Nb₃MgS₆ [P6₃22] by r2SCAN meta-GGA -> Fermi-level DOS projected onto Nb 4d orbitals (per eV per Nb atom) 0.89, Fermi-level DOS projected onto S 3p orbitals (per eV per S atom) 0.099
In₃Rh₄Fe [P4/mmm] by r2SCAN meta-GGA -> Fermi-level DOS projected onto Fe 3d orbitals (per eV per Fe atom) 0.36, Fermi-level DOS projected onto Rh 4d orbitals (per eV per Rh atom) 0.36, Fermi-level DOS projected onto In 5s orbitals (per eV per In atom) 0.018, Fermi-level DOS projected onto In 5p orbitals (per eV per In atom) 0.16